DFT results

r²SCAN+U run on CaCo2P2O8 in P-1 finished: mean Bader basin volume (Ca) = 12.1 Å³, mean Bader basin volume (Co) = 11.3 Å³, mean Bader basin volume (P) = 2.8 Å³, mean Bader basin volume (O) = 15.6 Å³
r2SCAN meta-GGA run on Fe12Hf2P7 in P-6 finished: mean Bader basin volume (Hf) = 12.5 Å³, mean Bader basin volume (Fe) = 10.1 Å³, mean Bader basin volume (P) = 14.0 Å³
r2SCAN meta-GGA run on Pd8Au2S in P-1 finished: mean Bader basin volume (Pd) = 15.6 Å³, mean Bader basin volume (Au) = 18.2 Å³, mean Bader basin volume (S) = 11.6 Å³
r2SCAN meta-GGA run on In5Cr2Ti4 in P2/m finished: mean Bader basin volume (Ti) = 12.8 Å³, mean Bader basin volume (Cr) = 17.6 Å³, mean Bader basin volume (In) = 24.6 Å³
r2SCAN meta-GGA run on KCaCO3F in P-6m2 finished: mean Bader basin volume (K) = 18.6 Å³, mean Bader basin volume (Ca) = 11.8 Å³, mean Bader basin volume (C) = 3.5 Å³, mean Bader basin volume (O) = 15.3 Å³, mean Bader basin volume (F) = 17.7 Å³
r2SCAN meta-GGA run on Ga5Ru3Mg2 in C2/c finished: mean Bader basin volume (Mg) = 6.0 Å³, mean Bader basin volume (Ru) = 21.5 Å³, mean Bader basin volume (Ga) = 15.6 Å³
r2SCAN meta-GGA run on Pd12CrSb3 in P4/mmm finished: mean Bader basin volume (Cr) = 11.3 Å³, mean Bader basin volume (Pd) = 16.0 Å³, mean Bader basin volume (Sb) = 17.0 Å³
r²SCAN+rVV10 run on PaSr2Tl3Te6 in C2/m finished: mean Bader basin volume (Tl) = 33.0 Å³, mean Bader basin volume (Sr) = 20.6 Å³, mean Bader basin volume (Pa) = 22.5 Å³, mean Bader basin volume (Te) = 46.4 Å³
r2SCAN meta-GGA run on Ba8Sr2Ca in C2/m finished: mean Bader basin volume (Ba) = 58.8 Å³, mean Bader basin volume (Sr) = 66.7 Å³, mean Bader basin volume (Ca) = 77.6 Å³
r²SCAN+rVV10 run on ThTl4Te4 in C2/m finished: mean Bader basin volume (Tl) = 34.0 Å³, mean Bader basin volume (Th) = 24.3 Å³, mean Bader basin volume (Te) = 41.6 Å³
r²SCAN+rVV10 run on BaIr4Bi12 in Im-3 finished: mean Bader basin volume (Ba) = 27.2 Å³, mean Bader basin volume (Ir) = 23.8 Å³, mean Bader basin volume (Bi) = 28.9 Å³
r2SCAN meta-GGA run on Co2Zr3Ge4 in C2/m finished: mean Bader basin volume (Zr) = 14.6 Å³, mean Bader basin volume (Co) = 13.3 Å³, mean Bader basin volume (Ge) = 19.4 Å³